Simulation summary

Compound	Symmetry	Method	Unit cell volume (6 atoms) [Å³]
TbScTe	P4/nmm	r2SCAN+rVV10	149.5